RbLaO2 (R-3m); derived from G0W0 with the Bethe-Salpeter equation (from r2SCAN); computed absolute deviation of the optical gap from 5.2 eV: 0.34 eV
KMgBr3 (R3m, No. 160); derived from G0W0 with the Bethe-Salpeter equation (from r2SCAN); computed absolute deviation of the optical gap from 5.2 eV: 0.18 eV